Simulation summary

La8W2Te4SeS (space group C2/m); DFT-r2SCAN; unit cell volume (32 atoms): 1020 Å³
tetragonal Ba₂ZnSn₇ (space group P-4m2, tetragonal); DFT-r2SCAN; unit cell volume: 313.3 Å³; number of atoms in the cell: 10
hexagonal Zr₃Al₃C₅ (space group P6₃/mmc, hexagonal); PET-OMat-S (machine-learned potential); unit cell volume (Z = 2): 270.3 Å³; volume per atom: 12.29 Å³
CsCl-type ScRu; DFT-PBE; unit cell volume: 33.18 Å³; number of atoms in the cell: 2; volume per atom: 16.59 Å³
cubic Pt₃Au (space group Pm-3m, cubic); DFT-PBEsol; unit cell volume (Z = 1): 62.30 Å³
tetragonal ordered In₀.₅Al₀.₅Pb (space group P4/mmm, tetragonal); rev-vdW-DF2; unit cell volume: 108.9 Å³; number of atoms in the cell: 4
PbTe2 (space group I4/mcm); PET-MAD-S 1.6 (machine-learned potential); unit cell volume: 404.2 Å³; number of atoms in the cell: 12; volume per atom: 33.68 Å³
tetragonal Ag₂HgI₄ (space group P-42m, tetragonal); optB88-vdW; unit cell volume (7 atoms): 271.9 Å³
trigonal Cs₂LiLuBr₆ (space group P-3m1, trigonal); DFT-PBEsol; unit cell volume: 327.6 Å³; number of formula units Z: 1; volume per atom: 32.76 Å³
Ta2Nb4C3N3 (space group P3m1); DFT-PBEsol; unit cell volume: 128.3 Å³; number of formula units Z: 1
NbWS4 (space group P-6m2); r²SCAN+rVV10; unit cell volume (Z = 1): 113.0 Å³; volume per atom: 18.83 Å³
tetragonal InPO₄ (space group I-4, tetragonal); DFT-PBEsol; unit cell volume: 209.1 Å³; number of atoms in the cell: 12
monoclinic FeCo₂Te₄ (space group C2/m, monoclinic); PET-OMat-S (machine-learned potential); unit cell volume (14 atoms): 276.5 Å³; volume per atom: 19.75 Å³
LuAg2 (space group I4/mmm); DFT-PBE; unit cell volume: 124.1 Å³; number of formula units Z: 2
cubic ScCu₄Au (space group F-43m, cubic); DFT-r2SCAN; unit cell volume (Z = 4): 329.8 Å³
tetragonal TiW (space group P4/mmm, tetragonal); DFT-r2SCAN (remark: doubtful); unit cell volume (Z = 1): 32.63 Å³; volume per atom: 16.31 Å³
orthorhombic ordered BeGe₀.₄Si₀.₆N₂ (space group Pna2₁, orthorhombic); DFT-r2SCAN; unit cell volume (80 atoms): 693.6 Å³
rhombohedral PtAg₃Ga₄ (space group R3, rhombohedral); vdW-DF3-opt2; unit cell volume (hexagonal axes): 398.0 Å³; number of atoms in the cell: 24
orthorhombic HfGe (space group Pnma, orthorhombic); PET-OMat-S (machine-learned potential); unit cell volume: 148.4 Å³; number of formula units Z: 4
trigonal IrPt₂Cu₃ (space group P3m1, trigonal); DFT-PBE; unit cell volume (Z = 1): 83.56 Å³; volume per atom: 13.93 Å³
hexagonal Hf₂GaC (space group P6₃/mmc, hexagonal); MACE-MPA-0 (machine-learned potential); unit cell volume (8 atoms): 131.4 Å³; volume per atom: 16.42 Å³
monoclinic GaAl₃N₃As (space group Cm, monoclinic); DFT-PBEsol; unit cell volume: 213.4 Å³; number of atoms in the cell: 16
trigonal WMo₂CrN₄ (space group P-3m1, trigonal); MACE-MPA-0 (machine-learned potential); unit cell volume: 77.29 Å³; number of atoms in the cell: 8
marcasite IrN₂; DFT-r2SCAN; unit cell volume: 55.43 Å³; number of formula units Z: 2; volume per atom: 9.238 Å³
B2 AlPt; DFT-PBE; unit cell volume (Z = 1): 29.49 Å³
rhombohedral CrPd₂₃Sb₁₂Te₁₂ (space group R3, rhombohedral); DFT-r2SCAN; unit cell volume (hexagonal axes, Z = 3): 3066 Å³
tetragonal CuTiGe (space group I4/mmm, tetragonal); DFT (LDA); unit cell volume (Z = 4): 165.3 Å³
trigonal SrCa₂N₂ (space group P-3m1, trigonal); DFT-r2SCAN; unit cell volume: 92.25 Å³; number of formula units Z: 1
monoclinic KOH (space group P2₁/c, monoclinic); vdW-DF3-opt2; unit cell volume: 160.6 Å³; number of formula units Z: 4; volume per atom: 13.38 Å³
cubic Co (space group Fd-3m, cubic); RPBE; unit cell volume: 285.9 Å³; number of atoms in the cell: 24; volume per atom: 11.91 Å³
orthorhombic MnNiF₄ (space group Cmmm, orthorhombic); PET-OMat-S (machine-learned potential); unit cell volume: 151.4 Å³; number of formula units Z: 2
hexagonal MoCl₃ (space group P-62m, hexagonal); r²SCAN+rVV10; unit cell volume (8 atoms): 195.7 Å³; volume per atom: 24.46 Å³